Computed values

Crystal  Symmetry  Functional  Result
Zr2GaSb3  P-4m2  HSE06 hybrid DFT  lowest optical phonon frequency at Γ (imaginary shown as negative) 86.82 1/cm
Zr5Zn2C3  R-3m  r2SCAN meta-GGA  ρ 6.333 g/cc; mean nearest-neighbour distance 2.435 Å; lattice constant a 3.326 Å; lattice constant c 51.16 Å; mean Zn-site bond distance (CN = 12) 3.169 Å